Task: estimate the DFT (r2SCAN) result for Th4C2O (R-3m, no. 166).
Answer: cell volume (hexagonal axes, Z = 3) 437.2 Å³